Computed values

## Rb3TaPo2S2 in Fmm2
r2SCAN+rVV10 results
energy above hull: 80 meV/atom
cohesive energy: 3.82 eV/atom
density: 4.89 g/cm³
formation energy with spin-orbit coupling: -1.041 eV/atom